Q: What does r²SCAN with HSE06 band edges give for N on O's site in Sr2MgGe2O7 (P-421m) (site 2c at 0 0.5 0.82, in the growth that favours it most)?
A: The ΔE_f(q = +3) with the Fermi energy at the VBM is 0.49 eV, the ΔE_f(q = +2) with the Fermi energy at the VBM is 0.53 eV, the ΔE_f(q = 0) with the Fermi energy at the VBM is 2.96 eV and the ΔE_f(q = -1) with the Fermi energy at the VBM is 5.37 eV.